Simulation summary

When Bi₆Mg₂La₃ [C2/m] is calculated with r²SCAN+rVV10, the Fermi-level density of states is 0.13 per eV per atom.

We ran r²SCAN+rVV10 on HfUCs₂S₆ [R-3m] and found that its V_zz(Hf) is -3.71 ×10²¹ V/m², its electric field gradient asymmetry η at the hafnium nucleus is 0.00, its magnitude of the Hf quadrupole coupling constant is 302 MHz and its highest-frequency Hf NQR line is 64.7 MHz.

When ZnCd₂Se₃ [Imm2] is calculated with phonons at Γ and the response to a field (r²SCAN+rVV10), the static dielectric constant used in AMSET is 9.8 and the effective phonon energy for polar optical scattering is 27 meV.

We ran r²SCAN+rVV10 with HSE06 band edges on N on Se's site in Ge2SeS [Pmc21] (remark: further charges may be stable) and found that its N_unpaired (q = 0) is 1 and its N_unpaired (q = -1) is 0.00.

When HfTiWAu [P4/nmm] is calculated with r²SCAN, the bulk modulus B_0 is 169 GPa.

When amorphous As₀.₃S₀.₇ is calculated with r²SCAN+rVV10 (remark: a learned potential made the glass; this method failed its lab check; its conductivities tend to be low), the Allen-Feldman thermal conductivity at 100 K is 0.150 W m⁻¹ K⁻¹, the Allen-Feldman thermal conductivity at 150 K is 0.164 W m⁻¹ K⁻¹, the Allen-Feldman thermal conductivity at 200 K is 0.171 W m⁻¹ K⁻¹, the Allen-Feldman thermal conductivity at 250 K is 0.175 W m⁻¹ K⁻¹, the Allen-Feldman thermal conductivity at 400 K is 0.180 W m⁻¹ K⁻¹ and the Allen-Feldman thermal conductivity at 500 K is 0.181 W m⁻¹ K⁻¹.

We ran r²SCAN on InAg₄Y [F-43m] and found that its bulk modulus B_0 is 92 GPa.

We ran r²SCAN on RhZrHf [Cmcm] and found that its C44 is 70.3 GPa, its C55 is 50.5 GPa and its C66 is 71.1 GPa.

When ZrMoFe4 [F-43m] is calculated with r²SCAN, the 400–700 nm absorption cross section per volume of a sphere in water in the small-particle limit is 11 μm²/μm³ and the 700–1350 nm absorption cross section per volume of a sphere in water in the small-particle limit is 3.4 μm²/μm³.

When Rh₂Mn [C2/m] is calculated with r²SCAN (remark: not the ground state), the lowest zone-centre optic mode frequency (negative when imaginary) is 118.5 1/cm.

When GdRb₃I₄Br₂ [C2] is calculated with r²SCAN+rVV10, the magnetic polarization J is 0.17 T.

We ran r²SCAN on Rh₅Hf₄Sc [P4/mmm] and found that its n(Sc 3d) per atom summed over filled states is 1.7, its centroid of the occupied Sc 3d PDOS (E_F = 0) is -2.79 eV, its n(Hf 5d) per atom summed over filled states is 2.8, its centroid of the occupied Hf 5d PDOS (E_F = 0) is -3.35 eV, its n(Rh 4d) per atom summed over filled states is 8.3 and its centroid of the occupied Rh 4d PDOS (E_F = 0) is -3.38 eV.

When UNa₂Te₂O₁₀ [C2/m] is calculated with r²SCAN, the average Na Bader charge is 0.91 e, the average U Bader charge is 3.06 e, the average Te Bader charge is 3.40 e and the average O Bader charge is -1.17 e.

We ran r²SCAN on La3RhGa2 [Pnma] and found that its La 5d PDOS at E_F (states/eV/La atom) is 0.71, its La 4f PDOS at E_F (states/eV/La atom) is 0.084, its Rh 4d PDOS at E_F (states/eV/Rh atom) is 0.37, its Ga 4s PDOS at E_F (states/eV/Ga atom) is 0.017 and its Ga 4p PDOS at E_F (states/eV/Ga atom) is 0.83.

We ran r²SCAN+U on rubidium manganate [Pnma] and found that its Rb a-axis RMS displacement at 298 K is 0.134 Å, its Rb rms displacement from equilibrium along b, ⟨u_b²⟩^(1/2), at 298 K is 0.142 Å, its root-mean-square displacement of rubidium along the c axis at 298 K is 0.145 Å, its Mn a-axis RMS displacement at 298 K is 0.109 Å, its Mn rms displacement from equilibrium along b, ⟨u_b²⟩^(1/2), at 298 K is 0.114 Å and its root-mean-square displacement of manganese along the c axis at 298 K is 0.112 Å.

When RuBaAs [P4/nmm] is calculated with r²SCAN+rVV10, the formation energy is -0.76 eV atom⁻¹.

When Y4NSe2S [P2/m] is calculated with r²SCAN, the perceptual lightness L* is 70, the a* is 4, the CIE 1976 b* coordinate is 36 and the CIELAB chroma C* is 36.

When Pd₃Y₂Ca [P4/mmm] is calculated with r²SCAN, the ρλ along the worst axis is 12.6 ×10⁻¹⁶ Ω m².

We ran r²SCAN+U and HSE06 on calcium chromite [Pmmn] and found that its high-frequency dielectric constant is 3.96, its ε_ionic is 5.56, its index of refraction is 1.99, its birefringence δ is 0.232, its sub-bandgap reflectance is 0.110 and its electronic dipole polarizability is 9.72 Å³ per formula unit.

We ran r²SCAN on Cr₃NiCu₂Se₈ [R-3m] and found that its magnitude of the Ni quadrupole coupling constant is 4.56 MHz, its highest-frequency Ni NQR line is 2.28 MHz, its V_zz(Cr) is -1.04 ×10²¹ V/m², its electric field gradient asymmetry η at the chromium nucleus is 1, its magnitude of the Cr quadrupole coupling constant is 3.78 MHz and its highest-frequency Cr NQR line is 2.18 MHz.

We ran SCAN+rVV10 on SnVS₂Se₂ [C2/m] and found that its electronic density of states near the Fermi level (within about 0.2 eV) is 0.233 states/eV per atom, its spin polarization around the Fermi energy is 65.20 % and its largest atomic spin magnetic moment is 1.310 μ_B.

We ran r²SCAN+rVV10 on Sr₃GeSe₄ [Pmn2₁] and found that its C44 is 15.3 GPa, its C55 is 11.4 GPa and its C66 is 13.7 GPa.

When AuKRbSb [Ama2] is calculated with r²SCAN+rVV10, the DOS effective mass m_d* of the conduction band is 0.47 m0, the effective density of states in the conduction band at room temperature is 8.2e+18 per cm³, the energy of the next conduction band above the lowest one is 0.46 eV, the valence-band hole effective mass is 2.0 m0, the valence band DOS mass is 2.2 m0 and the N_V (300 K) is 8e+19 per cm³.

When Heusler Cu2TiIn [Fm-3m] is calculated with r²SCAN, the 400–700 nm absorption cross section per volume of a sphere in water in the small-particle limit is 12 μm²/μm³ and the 700–1350 nm absorption cross section per volume of a sphere in water in the small-particle limit is 7.2 μm²/μm³.